{"formula": "Nb₇Sr₄Na₅O₂₄", "sg": "R3, rhombohedral", "xc": "r²SCAN", "magnetic moment per formula unit [μB]": 0.00}
{"formula": "Ni4Ga3Ge", "sg": "R3", "xc": "r²SCAN", "magnetic moment per formula unit [μB]": 0.00}